First-principles data

## ordered In$_{0.5}$Al$_{0.5}$N (space group P3m1)
PBEsol on HSE06 bands + SOC results
basal-plane hole mobility at 300 K: 47.29 cm²/(V s)
hole drift mobility μ$_p$ (∥ c, T = 300 K): 16.65 cm²/(V s)
mean mobility of holes parallel to the strained plane at 300 K: 31.97 cm²/(V s)
μ$_p$ normal to the strained plane at 300 K: 47.29 cm²/(V s)